Simulation summary

Li2O (Fm-3m) was studied in MACE-MPA-0 (machine-learned potential), where its unit cell volume (Z = 4) equals 101.4 Å³.
Within DFT (r2SCAN), the Y-Pd compound YPd4 (Imma) is found to have a unit cell volume (20 atoms) of 339.6 Å³.
Within r²SCAN+rVV10, InGaSeTe (P63mc) is found to have a unit cell volume (8 atoms) of 240.0 Å³.
the strontium bismuth oxide SrBiO3 (Pnma) was studied in DFT (r2SCAN), where its unit cell volume (Z = 4) equals 310.0 Å³ and its volume per atom equals 15.50 Å³.
Ac4Cu2Ag2O4SeS3 (Fmm2) was studied in DFT (PBEsol), where its unit cell volume (Z = 4) equals 1211 Å³ and its volume per atom equals 18.92 Å³.
the Sc-Zr compound ScZr8 (P6/mmm) was studied in DFT (PBEsol), where its unit cell volume equals 199.6 Å³ and its number of atoms in the cell equals 9.
Within PET-OMat-S (machine-learned potential), RbSbO2 (C2/c) is found to have a unit cell volume of 361.6 Å³, a number of formula units Z of 4 and a volume per atom of 22.60 Å³.
Within LAK, chalcopyrite silver thiogallate is found to have a unit cell volume of 363.0 Å³, a number of formula units Z of 4 and a volume per atom of 22.69 Å³.